Formula	Space group	Method	Cell volume V [Å³]	Number of formula units Z	Volume per atom [Å³]
RbOH	Cmc2₁	r2SCAN+D3	183.7	4	15.31